Computed values

BaAu2In [P63/mmc] by r2SCAN → reflectance (λ = 450 nm) 42 %, reflectance (λ = 550 nm) 56 %, reflectance (λ = 633 nm) 59 %, reflectance (λ = 650 nm) 60 %
LaAu2Ge2 [I4/mmm] by r2SCAN → reflectance (λ = 450 nm) 52 %, reflectance (λ = 550 nm) 54 %, reflectance (λ = 633 nm) 51 %, reflectance (λ = 650 nm) 51 %
Rb9Au3O2 [P-3m1] by r2SCAN → reflectance (λ = 450 nm) 9 %, reflectance (λ = 550 nm) 5 %, reflectance (λ = 633 nm) 5 %, reflectance (λ = 650 nm) 6 %
ScMg5In2 [Amm2] by r2SCAN → reflectance (λ = 450 nm) 66 %, reflectance (λ = 550 nm) 66 %, reflectance (λ = 633 nm) 69 %, reflectance (λ = 650 nm) 70 %
RhCuZn2 [P4/mmm] by r2SCAN → reflectance (λ = 450 nm) 50 %, reflectance (λ = 550 nm) 50 %, reflectance (λ = 633 nm) 48 %, reflectance (λ = 650 nm) 48 %
La3Rh4Bi2Sb2 [P-3m1] by r2SCAN → reflectance (λ = 450 nm) 47 %, reflectance (λ = 550 nm) 49 %, reflectance (λ = 633 nm) 48 %, reflectance (λ = 650 nm) 51 %
Ti6GeN [R-3m] by r2SCAN → reflectance (λ = 450 nm) 54 %, reflectance (λ = 550 nm) 61 %, reflectance (λ = 633 nm) 56 %, reflectance (λ = 650 nm) 55 %
YbNi2Ge2 [I4/mmm] by r2SCAN → reflectance (λ = 450 nm) 38 %, reflectance (λ = 550 nm) 40 %, reflectance (λ = 633 nm) 49 %, reflectance (λ = 650 nm) 52 %
NbCrB [Pnma] by r2SCAN → reflectance (λ = 450 nm) 53 %, reflectance (λ = 550 nm) 55 %, reflectance (λ = 633 nm) 54 %, reflectance (λ = 650 nm) 55 %
Y2Rh3Ir2B4 [Fmmm] by r2SCAN → reflectance (λ = 450 nm) 42 %, reflectance (λ = 550 nm) 52 %, reflectance (λ = 633 nm) 54 %, reflectance (λ = 650 nm) 55 %
TbCoC2 [Amm2] by r2SCAN → reflectance (λ = 450 nm) 40 %, reflectance (λ = 550 nm) 34 %, reflectance (λ = 633 nm) 35 %, reflectance (λ = 650 nm) 37 %
Y6NiSe5 [C2/m] by r2SCAN → reflectance (λ = 450 nm) 23 %, reflectance (λ = 550 nm) 25 %, reflectance (λ = 633 nm) 27 %, reflectance (λ = 650 nm) 30 %
CaIr4Ga6 [I-42m] by r2SCAN → reflectance (λ = 450 nm) 40 %, reflectance (λ = 550 nm) 46 %, reflectance (λ = 633 nm) 51 %, reflectance (λ = 650 nm) 52 %
Au6Zn5Sn [P2/m] by r2SCAN → reflectance (λ = 450 nm) 73 %, reflectance (λ = 550 nm) 75 %, reflectance (λ = 633 nm) 77 %, reflectance (λ = 650 nm) 77 %
CaCo2C2 [I4/mmm] by r2SCAN → reflectance (λ = 450 nm) 44 %, reflectance (λ = 550 nm) 50 %, reflectance (λ = 633 nm) 49 %, reflectance (λ = 650 nm) 49 %
ScV2O4 [I41/amd] by r²SCAN+U → reflectance (λ = 450 nm) 18 %, reflectance (λ = 550 nm) 15 %, reflectance (λ = 633 nm) 13 %, reflectance (λ = 650 nm) 13 %
YMgPd4Ga2 [R-3m] by r2SCAN → reflectance (λ = 450 nm) 37 %, reflectance (λ = 550 nm) 55 %, reflectance (λ = 633 nm) 73 %, reflectance (λ = 650 nm) 75 %
Mg2In5 [P4/mbm] by r2SCAN → reflectance (λ = 450 nm) 82 %, reflectance (λ = 550 nm) 88 %, reflectance (λ = 633 nm) 87 %, reflectance (λ = 650 nm) 87 %
BaPa4O10 [I4/mmm] by r2SCAN → reflectance (λ = 450 nm) 14 %, reflectance (λ = 550 nm) 10 %, reflectance (λ = 633 nm) 10 %, reflectance (λ = 650 nm) 10 %
LaNiPdAl5 [Imm2] by r2SCAN → reflectance (λ = 450 nm) 55 %, reflectance (λ = 550 nm) 58 %, reflectance (λ = 633 nm) 54 %, reflectance (λ = 650 nm) 53 %
Hf2NbTe [P4/mmm] by r2SCAN → reflectance (λ = 450 nm) 42 %, reflectance (λ = 550 nm) 51 %, reflectance (λ = 633 nm) 58 %, reflectance (λ = 650 nm) 58 %
Mg4Ir7Si6 [Im-3m] by r2SCAN → reflectance (λ = 450 nm) 41 %, reflectance (λ = 550 nm) 43 %, reflectance (λ = 633 nm) 41 %, reflectance (λ = 650 nm) 41 %
Ca2Ir2Sn [C2/c] by r2SCAN → reflectance (λ = 450 nm) 45 %, reflectance (λ = 550 nm) 45 %, reflectance (λ = 633 nm) 42 %, reflectance (λ = 650 nm) 42 %
Sc2MgNi3 [P4/mmm] by r2SCAN → reflectance (λ = 450 nm) 39 %, reflectance (λ = 550 nm) 40 %, reflectance (λ = 633 nm) 48 %, reflectance (λ = 650 nm) 50 %
Ca2Rh4PdSb3 [P-4m2] by r2SCAN → reflectance (λ = 450 nm) 49 %, reflectance (λ = 550 nm) 52 %, reflectance (λ = 633 nm) 55 %, reflectance (λ = 650 nm) 56 %
Sr2RuPtIn4 [Amm2] by r2SCAN → reflectance (λ = 450 nm) 48 %, reflectance (λ = 550 nm) 49 %, reflectance (λ = 633 nm) 52 %, reflectance (λ = 650 nm) 52 %
NbMn4Ru [F-43m] by r2SCAN → reflectance (λ = 450 nm) 59 %, reflectance (λ = 550 nm) 63 %, reflectance (λ = 633 nm) 62 %, reflectance (λ = 650 nm) 62 %
WNiSi [Pnma] by r2SCAN → reflectance (λ = 450 nm) 49 %, reflectance (λ = 550 nm) 50 %, reflectance (λ = 633 nm) 48 %, reflectance (λ = 650 nm) 48 %
LaCuSb2 [P4/nmm] by r²SCAN+rVV10 → reflectance (λ = 450 nm) 48 %, reflectance (λ = 550 nm) 48 %, reflectance (λ = 633 nm) 45 %, reflectance (λ = 650 nm) 45 %
LaAuSi3 [I4mm] by r2SCAN → reflectance (λ = 450 nm) 59 %, reflectance (λ = 550 nm) 61 %, reflectance (λ = 633 nm) 60 %, reflectance (λ = 650 nm) 60 %
Bi12AlO20 [I23] by r2SCAN → reflectance (λ = 450 nm) 20 %, reflectance (λ = 550 nm) 18 %, reflectance (λ = 633 nm) 16 %, reflectance (λ = 650 nm) 16 %
SrNiZn3 [Pm-3m] by r2SCAN → reflectance (λ = 450 nm) 60 %, reflectance (λ = 550 nm) 45 %, reflectance (λ = 633 nm) 40 %, reflectance (λ = 650 nm) 40 %